First-principles data

formula & space group & case & theory & remark & result \\
\hline
HfS2 & R-3m & Hf vacancy, in the growth that favours it most & r²SCAN+rVV10 with HSE06 band edges & further charges may be stable & formation energy with Fermi level at valence band top (charge +2) 2.46 eV; formation energy with Fermi level at valence band top (charge +1) 3.13 eV; formation energy with Fermi level at valence band top (charge 0) 3.36 eV; formation energy with Fermi level at valence band top (charge -2) 5.45 eV; formation energy with Fermi level at valence band top (charge -4) 8.18 eV \\
Ge1 Mg2 Se4 & Pnma & missing selenium atom (v_Se), defect on 8d at 0.17, 0.52, 0.25, under the growth conditions where it forms most easily & r²SCAN with HSE06 band edges & further charges may be stable & formation energy with Fermi level at valence band top (charge +2) -0.06 eV; formation energy with Fermi level at valence band top (charge +1) 0.65 eV; formation energy with Fermi level at valence band top (charge 0) 1.41 eV \\
Ag2 Mg1 S1 Se3 Si1 & Cm & selenium-on-sulfur antisite (Se_S), in the growth limit that most favours this defect & r²SCAN with HSE06 band edges & Its formation energy is below zero at every Fermi level, so either the crystal takes up this defect in bulk, or a competing phase that would limit it isn't listed & formation energy with Fermi level at valence band top (charge 0) -0.13 eV \\
ZrTiO4 & P2/c & Ti vacancy, in the growth that favours it most & r²SCAN with HSE06 band edges & - & formation energy with Fermi level at valence band top (charge +4) 1.47 eV; formation energy with Fermi level at valence band top (charge +3) 2.49 eV; formation energy with Fermi level at valence band top (charge +1) 4.28 eV; formation energy with Fermi level at valence band top (charge 0) 5.65 eV; formation energy with Fermi level at valence band top (charge -1) 8.02 eV; formation energy with Fermi level at valence band top (charge -2) 10.12 eV \\
O4 P1 Tb1 & I4₁/amd & substitutional hafnium on the terbium site (Hf_Tb), in the growth limit that most favours this defect & r²SCAN with HSE06 band edges & - & formation energy with Fermi level at valence band top (charge +1) -3.53 eV; formation energy with Fermi level at valence band top (charge 0) 2.38 eV; formation energy with Fermi level at valence band top (charge -1) 9.78 eV \\
sphalerite ZnSe & - & substitutional cobalt on the zinc site (Co_Zn), in the growth limit that most favours this defect & r²SCAN with HSE06 band edges & further charges may be stable & formation energy with Fermi level at valence band top (charge 0) 0.01 eV; formation energy with Fermi level at valence band top (charge -1) 2.23 eV \\
chalcopyrite AgInTe₂ & - & substitutional magnesium on the indium site (Mg_In), in the growth limit that most favours this defect & r²SCAN+rVV10 with HSE06 band edges & - & formation energy with Fermi level at valence band top (charge 0) 0.72 eV; formation energy with Fermi level at valence band top (charge -1) 0.75 eV \\
alpha-Al₂O₃ & R3̄c & substitutional tantalum on the aluminum site (Ta_Al), in the growth limit that most favours this defect & r²SCAN with HSE06 band edges & - & formation energy with Fermi level at valence band top (charge +2) -6.00 eV; formation energy with Fermi level at valence band top (charge 0) 4.13 eV; formation energy with Fermi level at valence band top (charge -1) 10.99 eV; formation energy with Fermi level at valence band top (charge -2) 18.86 eV; formation energy with Fermi level at valence band top (charge -3) 27.40 eV; formation energy with Fermi level at valence band top (charge -4) 35.87 eV \\
La2ZnPdO6 & P21/c & F on O's site, site 4e at 0.34 0.21 0.05, in equilibrium with the phases into which the crystal would decompose & r²SCAN with HSE06 band edges & - & formation energy with Fermi level at valence band top (charge +1) -0.54 eV; formation energy with Fermi level at valence band top (charge 0) 1.60 eV; formation energy with Fermi level at valence band top (charge -1) 4.44 eV \\
Mg1 Se2 Zn1 & R3m & interstitial hydrogen (Hᵢ), in the growth limit that most favours this defect & r²SCAN+rVV10 with HSE06 band edges & - & formation energy with Fermi level at valence band top (charge +1) 0.40 eV; formation energy with Fermi level at valence band top (charge -1) 3.72 eV \\
Be2 Cd1 Se3 & Fdd2 & cadmium-on-selenium antisite (Cd_Se), Wyckoff position 16b at (0.03, 0.42, 0.62), most favourable chemical potential limit for the defect & r²SCAN with HSE06 band edges & - & formation energy with Fermi level at valence band top (charge +2) -0.40 eV; formation energy with Fermi level at valence band top (charge +1) 1.25 eV; formation energy with Fermi level at valence band top (charge 0) 3.19 eV; formation energy with Fermi level at valence band top (charge -1) 5.82 eV; formation energy with Fermi level at valence band top (charge -2) 9.11 eV; formation energy with Fermi level at valence band top (charge -3) 12.63 eV \\
Cu1 Se3 Th1 Tl1 & Cmcm & substitutional fluorine on the selenium site (F_Se), at (0, 0.37, 0.57), Wyckoff 8f, defect E_form minimized over allowed chemical potentials & r²SCAN+rVV10 with HSE06 band edges & - & formation energy with Fermi level at valence band top (charge +1) 0.14 eV; formation energy with Fermi level at valence band top (charge 0) 2.10 eV; formation energy with Fermi level at valence band top (charge -1) 3.81 eV; formation energy with Fermi level at valence band top (charge -2) 6.18 eV; formation energy with Fermi level at valence band top (charge -3) 8.96 eV \\
Al2 Cu2 S1 Se3 & C2 & substitutional vanadium on the copper site, in the growth limit that most favours this defect & r²SCAN with HSE06 band edges & - & formation energy with Fermi level at valence band top (charge +2) 0.07 eV; formation energy with Fermi level at valence band top (charge +1) 0.36 eV; formation energy with Fermi level at valence band top (charge 0) 2.12 eV; formation energy with Fermi level at valence band top (charge -1) 4.58 eV; formation energy with Fermi level at valence band top (charge -2) 7.55 eV; formation energy with Fermi level at valence band top (charge -3) 10.21 eV \\
Cs1 Ga1 Se3 & P2₁/c & substitutional arsenic on the selenium site (As_Se), 4e (0.05, 0.68, 0.86), under optimal growth conditions for forming this defect & r²SCAN+rVV10 with HSE06 band edges & - & formation energy with Fermi level at valence band top (charge +1) 0.69 eV; formation energy with Fermi level at valence band top (charge 0) 1.43 eV; formation energy with Fermi level at valence band top (charge -1) 2.33 eV \\
CdP2 & I4122 & C on P's site, in the growth that favours it most & r²SCAN with HSE06 band edges & further charges may be stable & formation energy with Fermi level at valence band top (charge +1) 2.42 eV; formation energy with Fermi level at valence band top (charge 0) 2.90 eV; formation energy with Fermi level at valence band top (charge -1) 3.32 eV \\
Mg1 Te3 Zn2 & Cc & native zinc interstitial (Znᵢ), in the growth limit that most favours this defect & r²SCAN+rVV10 with HSE06 band edges & further charges may be stable & formation energy with Fermi level at valence band top (charge +2) -0.42 eV; formation energy with Fermi level at valence band top (charge +1) 0.86 eV; formation energy with Fermi level at valence band top (charge 0) 2.02 eV \\
3R-MoSe₂ & - & missing molybdenum atom (v_Mo), in the growth limit that most favours this defect & r²SCAN+rVV10 with HSE06 band edges & - & formation energy with Fermi level at valence band top (charge +2) 3.88 eV; formation energy with Fermi level at valence band top (charge +1) 3.61 eV; formation energy with Fermi level at valence band top (charge 0) 3.67 eV; formation energy with Fermi level at valence band top (charge -1) 4.10 eV; formation energy with Fermi level at valence band top (charge -2) 4.94 eV; formation energy with Fermi level at valence band top (charge -3) 6.17 eV \\
Ba4 O12 Ti1 Zr3 & I4mm & missing zirconium atom (v_Zr), under growth conditions most conducive to the defect, on the 2a site at (0, 0, 0.25) & r²SCAN with HSE06 band edges & By its imaginary polar vibration the perfect crystal would distort at 0 K, and these numbers are for the undistorted form & formation energy with Fermi level at valence band top (charge +3) 2.22 eV; formation energy with Fermi level at valence band top (charge +1) 4.38 eV; formation energy with Fermi level at valence band top (charge 0) 5.42 eV; formation energy with Fermi level at valence band top (charge -1) 7.05 eV; formation energy with Fermi level at valence band top (charge -2) 8.88 eV \\
clausthalite (lead(II) selenide) & - & erbium incorporated on the lead sublattice, under the most favorable growth conditions for the defect & r²SCAN+rVV10 with HSE06 band edges & further charges may be stable & formation energy with Fermi level at valence band top (charge +1) -0.53 eV; formation energy with Fermi level at valence band top (charge 0) 0.19 eV \\
Ag2 Be1 Se4 Sn1 & I4̄ & substitutional chromium on the tin site (Cr_Sn), in the growth limit that most favours this defect & r²SCAN+rVV10 with HSE06 band edges & - & formation energy with Fermi level at valence band top (charge +2) 1.84 eV; formation energy with Fermi level at valence band top (charge +1) 1.42 eV; formation energy with Fermi level at valence band top (charge 0) 1.28 eV; formation energy with Fermi level at valence band top (charge -1) 2.33 eV; formation energy with Fermi level at valence band top (charge -2) 4.17 eV \\
zinc-blende GaN & F4̄3m & substitutional silicon on the nitrogen site (Si_N), in the growth limit that most favours this defect & r²SCAN with HSE06 band edges & - & formation energy with Fermi level at valence band top (charge +3) 3.62 eV; formation energy with Fermi level at valence band top (charge +2) 4.44 eV; formation energy with Fermi level at valence band top (charge +1) 4.99 eV \\
Cu1 S7 Si1 Y3 & P6₃ & substitutional magnesium on the yttrium site (Mg_Y), in the growth limit that most favours this defect & r²SCAN with HSE06 band edges & further charges may be stable & formation energy with Fermi level at valence band top (charge +1) 1.63 eV; formation energy with Fermi level at valence band top (charge 0) 1.50 eV; formation energy with Fermi level at valence band top (charge -1) 2.08 eV \\
La2 O4 Se1 Si1 & Pbcm & interstitial hydrogen (Hᵢ), in the growth limit that most favours this defect & r²SCAN with HSE06 band edges & further charges may be stable & formation energy with Fermi level at valence band top (charge +1) 0.05 eV; formation energy with Fermi level at valence band top (charge 0) 2.71 eV; formation energy with Fermi level at valence band top (charge -1) 3.76 eV \\
Be1 Ge1 N2 & Pna2₁ & interstitial hydrogen (Hᵢ), in the growth limit that most favours this defect & r²SCAN with HSE06 band edges & - & formation energy with Fermi level at valence band top (charge +1) -0.21 eV; formation energy with Fermi level at valence band top (charge -1) 6.37 eV \\
O26 Si4 Sr3 Ta6 & P6̄2m & missing silicon atom (v_Si), in the growth limit that most favours this defect & r²SCAN with HSE06 band edges & - & formation energy with Fermi level at valence band top (charge -3) 12.63 eV; formation energy with Fermi level at valence band top (charge -4) 15.11 eV \\
Hf2 Pt4 Sb4 Zr1 & I4̄2m & missing platinum atom (v_Pt), in the growth limit that most favours this defect & r²SCAN with HSE06 band edges & - & formation energy with Fermi level at valence band top (charge 0) 1.20 eV; formation energy with Fermi level at valence band top (charge -1) 2.51 eV \\
monoclinic Ba₂MgSi₂O₇ & - & silicon-on-magnesium antisite (Si_Mg), in the growth limit that most favours this defect & r²SCAN with HSE06 band edges & further charges may be stable & formation energy with Fermi level at valence band top (charge +2) -7.08 eV; formation energy with Fermi level at valence band top (charge +1) -1.91 eV; formation energy with Fermi level at valence band top (charge 0) 2.55 eV; formation energy with Fermi level at valence band top (charge -1) 8.87 eV; formation energy with Fermi level at valence band top (charge -2) 15.06 eV \\
zinc-blende BeSe & - & substitutional aluminum on the beryllium site (Al_Be), in the growth limit that most favours this defect & r²SCAN with HSE06 band edges & further charges may be stable & formation energy with Fermi level at valence band top (charge +1) -1.41 eV; formation energy with Fermi level at valence band top (charge -1) 5.79 eV \\
Cu2 Ge1 Mg1 Te4 & I4̄2m & missing copper atom (v_Cu), in the growth limit that most favours this defect & r²SCAN+rVV10 with HSE06 band edges & - & formation energy with Fermi level at valence band top (charge 0) 0.49 eV; formation energy with Fermi level at valence band top (charge -1) 0.54 eV \\
CdP4 & P21/c & interstitial H, in the growth that favours it most & r²SCAN with HSE06 band edges & - & formation energy with Fermi level at valence band top (charge +1) 1.04 eV; formation energy with Fermi level at valence band top (charge -1) 2.13 eV \\
Sn(IO3)4 & P-1 & interstitial Li, in equilibrium with the phases into which the crystal would decompose & r²SCAN+rVV10 with HSE06 band edges & further charges may be stable & formation energy with Fermi level at valence band top (charge +1) -1.72 eV; formation energy with Fermi level at valence band top (charge 0) 1.31 eV \\
Al1 As1 Se1 Zn1 & R3m & substitutional lithium on the zinc site (Li_Zn), in the growth limit that most favours this defect & r²SCAN with HSE06 band edges & further charges may be stable & formation energy with Fermi level at valence band top (charge 0) 1.03 eV; formation energy with Fermi level at valence band top (charge -1) 1.55 eV \\